Calculated properties

* NaAsF6 (Fm-3m): DFT-HSE06 ε_inf 1.68, real part of the refractive index 1.30, refractive index anisotropy (Δn) 0.000, R (below Eg) 0.017, electronic dipole polarizability 5.66 Å³ per formula unit
* Mg2VN3 (C2/c): DFT-r2SCAN (remark: has imaginary modes) ε_inf 7.78, real part of the refractive index 2.79, refractive index anisotropy (Δn) 0.749, R (below Eg) 0.223, electronic dipole polarizability 11.1 Å³ per formula unit, highest infrared-active longitudinal optical mode frequency 873 cm^-1
* Cs3N4H12F3 (I-43d): DFT-HSE06 ε_inf 2.28, real part of the refractive index 1.51, refractive index anisotropy (Δn) 0.000, R (below Eg) 0.041, electronic dipole polarizability 19.3 Å³ per formula unit
* Mn3TeO6 (R-3): r²SCAN+U and HSE06 ε_inf 3.76, vibrational part of the static dielectric constant 7.83, real part of the refractive index 1.94, refractive index anisotropy (Δn) 0.011, R (below Eg) 0.102, electronic dipole polarizability 14.0 Å³ per formula unit
* CuB2S4O16 (P-1): r²SCAN and HSE06 ε_inf 2.45, vibrational part of the static dielectric constant 2.36, real part of the refractive index 1.57, refractive index anisotropy (Δn) 0.070, R (below Eg) 0.049, electronic dipole polarizability 21.3 Å³ per formula unit
* WDyB4 (Pbam): DFT-r2SCAN ε_inf 29.8, vibrational part of the static dielectric constant 5.81, real part of the refractive index 5.46, refractive index anisotropy (Δn) 0.550, R (below Eg) 0.477, electronic dipole polarizability 13.7 Å³ per formula unit
* skutterudite IrP3 (Im-3): DFT-HSE06 ε_inf 11.9, real part of the refractive index 3.45, refractive index anisotropy (Δn) 0.000, R (below Eg) 0.303, electronic dipole polarizability 12.2 Å³ per formula unit
* wurtzite CdS (P63mc): HSEsol ε_inf 5.22 [experiment: electronic permittivity 5.32]